Calculated properties

LiRuIn2 intermetallic [Fm-3m]
functional: DFT (PBE)
unit-cell volume: 277.4 Å³
number of formula units Z: 4
volume per atom: 17.34 Å³

Cd2Pb3Se2Te3 [Cm]
functional: revPBE
remark: doubtful: it relaxed to a cell whose proportions differ from the given one's by over 8%
unit-cell volume: 807.4 Å³
number of formula units Z: 2